DFT results

Crystal; Symmetry; Theory; Result
Na3O; P-3m1; r2SCAN+rVV10; "unit-cell volume (8 atoms) 163.5 Å³; volume per atom 20.44 Å³"
dhcp La; P6_3/mmc; r2SCAN; unit-cell volume (4 atoms) 149.1 Å³
Ac2TiVO6; P21/c; r2SCAN+U; unit-cell volume (20 atoms) 257.8 Å³
GdTeBr; Pmmn; r2SCAN+rVV10; "unit-cell volume 212.7 Å³; number of atoms in the cell 6"
ZnSn2SiO5; P1; r2SCAN+rVV10; "unit-cell volume (72 atoms) 1093 Å³; volume per atom 15.18 Å³"
V7Ni; I4/mmm; MEAM (force field); "unit-cell volume 211.5 Å³; number of atoms in the cell 16"
HfNb2WC4; R3m; PBEsol; unit-cell volume (hexagonal axes, Z = 3) 265.4 Å³
ZrTi3Si8; Amm2; PBEsol; "unit-cell volume 348.8 Å³; number of atoms in the cell 24"
Hg2ZnSTe2; I-4m2; PBEsol; "unit-cell volume 350.8 Å³; number of formula units Z 2"
InBr; Pm-3m; PBE; unit-cell volume (2 atoms) 64.31 Å³
Tl2SBr3Cl3; Fmm2; LAK; unit-cell volume (Z = 4) 1049 Å³
ZrSiC2; P3m1; PET-OMat-S+D3(BJ) (machine-learned potential); "unit-cell volume (8 atoms) 105.3 Å³; volume per atom 13.16 Å³"